Calculated properties

crystal	symmetry	theory	result	experiment
PbInSeI	R3m	r2SCAN+rVV10 shifted to the HSE06 gap	static refractive index n(0) 3.26; high-frequency dielectric constant 10.6; index of refraction n for 589 nm light 3.93; Δn(λ → ∞) 0.231; double refraction for 589 nm light 0.386; lowest photon energy with direct absorption coefficient α_dir ≥ 1 μm⁻¹ 1.50 eV	-
K3Tm2YSe6	C2/m	r2SCAN+rVV10 shifted to the HSE06 gap	static refractive index n(0) 2.27; high-frequency dielectric constant 5.13; index of refraction n for 589 nm light 2.40; Δn(λ → ∞) 0.115; double refraction for 589 nm light 0.157; Abbe number (ν_d) 12	-
MgZrS3	P21/m	r2SCAN shifted to the HSE06 gap	static refractive index n(0) 2.65; high-frequency dielectric constant 7.03; index of refraction n for 589 nm light 3.03; Δn(λ → ∞) 0.285; double refraction for 589 nm light 0.425; lowest photon energy with direct absorption coefficient α_dir ≥ 1 μm⁻¹ 2.27 eV	-
ErPuI6	R-3	r2SCAN+rVV10 shifted to the HSE06 gap	static refractive index n(0) 2.08; high-frequency dielectric constant 4.31; index of refraction n for 589 nm light 2.16; Δn(λ → ∞) 0.012; double refraction for 589 nm light 0.021; lowest photon energy with direct absorption coefficient α_dir ≥ 1 μm⁻¹ 2.81 eV	-
Zr3Ni4Sb2As2	I-42m	r2SCAN shifted to the HSE06 gap	static refractive index n(0) 4.09; high-frequency dielectric constant 16.8; index of refraction n for 589 nm light 4.74; Δn(λ → ∞) 0.121; double refraction for 589 nm light 0.163; lowest photon energy with direct absorption coefficient α_dir ≥ 1 μm⁻¹ 1.36 eV	-
C8H15FN6O4S	P-1	r2SCAN+rVV10 shifted to the HSE06 gap	static refractive index n(0) 1.67; high-frequency dielectric constant 2.80; index of refraction n for 589 nm light 1.70; Δn(λ → ∞) 0.336; double refraction for 589 nm light 0.371; Abbe number (ν_d) 31	-
C8H10F3N3O4	P1	r2SCAN+rVV10 shifted to the HSE06 gap	static refractive index n(0) 1.59; high-frequency dielectric constant 2.53; index of refraction n for 589 nm light 1.61; Δn(λ → ∞) 0.088; double refraction for 589 nm light 0.094; Abbe number (ν_d) 51	-
SrCaNBr	R3m	r2SCAN shifted to the HSE06 gap	static refractive index n(0) 2.10; high-frequency dielectric constant 4.41; index of refraction n for 589 nm light 2.20; Δn(λ → ∞) 0.025; double refraction for 589 nm light 0.026; Abbe number (ν_d) 14	-
AcMgGeCl	R-3m	r2SCAN+rVV10 shifted to the HSE06 gap	static refractive index n(0) 3.11; high-frequency dielectric constant 9.66; index of refraction n for 589 nm light 4.42; Δn(λ → ∞) 0.190; double refraction for 589 nm light 0.054; lowest photon energy with direct absorption coefficient α_dir ≥ 1 μm⁻¹ 1.66 eV	-
CsKLi4Sb2	Pmm2	r2SCAN+rVV10 shifted to the HSE06 gap	static refractive index n(0) 2.49; high-frequency dielectric constant 6.22; index of refraction n for 589 nm light 3.08; Δn(λ → ∞) 0.039; double refraction for 589 nm light 0.281; lowest photon energy with direct absorption coefficient α_dir ≥ 1 μm⁻¹ 1.90 eV	-
Ba2AsBr	R-3m	r2SCAN+rVV10 shifted to the HSE06 gap	static refractive index n(0) 2.37; high-frequency dielectric constant 5.62; index of refraction n for 589 nm light 2.73; Δn(λ → ∞) 0.024; double refraction for 589 nm light 0.020; lowest photon energy with direct absorption coefficient α_dir ≥ 1 μm⁻¹ 1.79 eV	-
MgGa2I8	C2/m	r2SCAN shifted to the HSE06 gap + spin-orbit coupling	static refractive index n(0) 2.08; high-frequency dielectric constant 4.34; index of refraction n for 589 nm light 2.18; Δn(λ → ∞) 0.100; double refraction for 589 nm light 0.124; lowest photon energy with direct absorption coefficient α_dir ≥ 1 μm⁻¹ 2.72 eV	-
K3Sb2(NO3)2F7	C2/m	r2SCAN shifted to the HSE06 gap	static refractive index n(0) 1.62; high-frequency dielectric constant 2.62; index of refraction n for 589 nm light 1.64; Δn(λ → ∞) 0.165; double refraction for 589 nm light 0.183; Abbe number (ν_d) 37	-
SbSeS5	P1	r2SCAN+rVV10 shifted to the HSE06 gap	static refractive index n(0) 2.50; high-frequency dielectric constant 6.25; index of refraction n for 589 nm light 2.77; Δn(λ → ∞) 0.207; double refraction for 589 nm light 0.305; lowest photon energy with direct absorption coefficient α_dir ≥ 1 μm⁻¹ 2.42 eV	-
Ba2CuZnMn2F14	C2/c	r2SCAN+U shifted to the HSE06 gap	static refractive index n(0) 1.58; high-frequency dielectric constant 2.50; index of refraction n for 589 nm light 1.60; Δn(λ → ∞) 0.035; double refraction for 589 nm light 0.034; Abbe number (ν_d) 41	-
CsKPb2As2	P3m1	r2SCAN shifted to the HSE06 gap + spin-orbit coupling	static refractive index n(0) 3.40; high-frequency dielectric constant 11.5; index of refraction n for 589 nm light 3.53; Δn(λ → ∞) 0.615; double refraction for 589 nm light 0.928; lowest photon energy with direct absorption coefficient α_dir ≥ 1 μm⁻¹ 0.54 eV	-
Cs2CaCoCl6	Fm-3m	r2SCAN+U+rVV10 shifted to the HSE06 gap	static refractive index n(0) 1.73; high-frequency dielectric constant 3.00; index of refraction n for 589 nm light 1.76; Abbe number (ν_d) 44; lowest photon energy with direct absorption coefficient α_dir ≥ 1 μm⁻¹ 4.73 eV; calculated onset–gap separation (E_onset − E_gap) 0.24 eV	-
Cs4USe5	I4	r2SCAN+rVV10 shifted to the HSE06 gap	static refractive index n(0) 2.17; high-frequency dielectric constant 4.71; index of refraction n for 589 nm light 2.63; Δn(λ → ∞) 0.144; double refraction for 589 nm light 0.396; lowest photon energy with direct absorption coefficient α_dir ≥ 1 μm⁻¹ 2.02 eV	-
Cs2SrP2O6	R-3m	r2SCAN shifted to the HSE06 gap	static refractive index n(0) 1.70; high-frequency dielectric constant 2.88; index of refraction n for 589 nm light 1.72; Δn(λ → ∞) 0.011; double refraction for 589 nm light 0.010; Abbe number (ν_d) 57	-
C22H18Br4O4	C2/m	r2SCAN+rVV10 shifted to the HSE06 gap	static refractive index n(0) 2.56; high-frequency dielectric constant 6.53; Δn(λ → ∞) 1.141; double refraction for 589 nm light 2.720; lowest photon energy with direct absorption coefficient α_dir ≥ 1 μm⁻¹ 0.73 eV	-
RbSrCo2Br8	P-1	r2SCAN+U+rVV10 shifted to the HSE06 gap	static refractive index n(0) 2.05; high-frequency dielectric constant 4.20; index of refraction n for 589 nm light 1.84; Δn(λ → ∞) 0.373; double refraction for 589 nm light 0.508; lowest photon energy with direct absorption coefficient α_dir ≥ 1 μm⁻¹ 0.99 eV	-
CdNiCl4	C2/m	r2SCAN+U+rVV10 shifted to the HSE06 gap	static refractive index n(0) 1.87; high-frequency dielectric constant 3.51; index of refraction n for 589 nm light 1.91; Δn(λ → ∞) 0.060; double refraction for 589 nm light 0.065; Abbe number (ν_d) 35	-
LiBi2RuO6	P21/c	r2SCAN shifted to the HSE06 gap	static refractive index n(0) 2.92; high-frequency dielectric constant 8.53; index of refraction n for 589 nm light 3.92; Δn(λ → ∞) 0.117; double refraction for 589 nm light 0.594; lowest photon energy with direct absorption coefficient α_dir ≥ 1 μm⁻¹ 1.59 eV	-
Tl2PdCl6	Fm-3m	r2SCAN+rVV10 shifted to the HSE06 gap	static refractive index n(0) 2.31; high-frequency dielectric constant 5.36; index of refraction n for 589 nm light 2.57; lowest photon energy with direct absorption coefficient α_dir ≥ 1 μm⁻¹ 2.51 eV; calculated onset–gap separation (E_onset − E_gap) 0.80 eV; lowest photon energy with direct absorption coefficient α_dir ≥ 10 μm⁻¹ 2.73 eV	-
Cs2SrHgF6	Fm-3m	r2SCAN shifted to the HSE06 gap	static refractive index n(0) 1.54; high-frequency dielectric constant 2.37; index of refraction n for 589 nm light 1.55; Abbe number (ν_d) 65; lowest photon energy with direct absorption coefficient α_dir ≥ 1 μm⁻¹ 5.77 eV; calculated onset–gap separation (E_onset − E_gap) 0.46 eV	-
Cu2Fe3Nb(PO4)6	P1	r2SCAN+U shifted to the HSE06 gap	static refractive index n(0) 1.80; high-frequency dielectric constant 3.25; index of refraction n for 589 nm light 1.85; Δn(λ → ∞) 0.099; double refraction for 589 nm light 0.127; Abbe number (ν_d) 19	-
BaMnSn2F8	P-1	r2SCAN+U+rVV10 shifted to the HSE06 gap	static refractive index n(0) 1.74; high-frequency dielectric constant 3.02; index of refraction n for 589 nm light 1.77; Δn(λ → ∞) 0.072; double refraction for 589 nm light 0.092; Abbe number (ν_d) 29	-
Hg3BeS4	I-42m	r2SCAN shifted to the HSE06 gap	static refractive index n(0) 2.69; high-frequency dielectric constant 7.24; index of refraction n for 589 nm light 2.91; Δn(λ → ∞) 0.042; double refraction for 589 nm light 0.009; lowest photon energy with direct absorption coefficient α_dir ≥ 1 μm⁻¹ 1.41 eV	-
LaSF	P63/mmc	r2SCAN shifted to the HSE06 gap	static refractive index n(0) 2.25; high-frequency dielectric constant 5.05; index of refraction n for 589 nm light 2.35; Δn(λ → ∞) 0.039; double refraction for 589 nm light 0.058; Abbe number (ν_d) 16	LaSF (P4/nmm): refractive index = 2.06 (at 589 nm, middle principal value)
NaCoScCl6	P-31c	r2SCAN+U shifted to the HSE06 gap	static refractive index n(0) 1.78; high-frequency dielectric constant 3.17; index of refraction n for 589 nm light 1.82; Δn(λ → ∞) 0.034; double refraction for 589 nm light 0.038; Abbe number (ν_d) 31	-
LiAsTeO6	P-31c	r2SCAN shifted to the HSE06 gap	static refractive index n(0) 1.84; high-frequency dielectric constant 3.40; index of refraction n for 589 nm light 1.87; Δn(λ → ∞) 0.103; double refraction for 589 nm light 0.108; Abbe number (ν_d) 47	-
MgNiF4	I41md	r2SCAN+U shifted to the HSE06 gap	static refractive index n(0) 1.47; high-frequency dielectric constant 2.15; index of refraction n for 589 nm light 1.47; Δn(λ → ∞) 0.022; double refraction for 589 nm light 0.022; Abbe number (ν_d) 86	-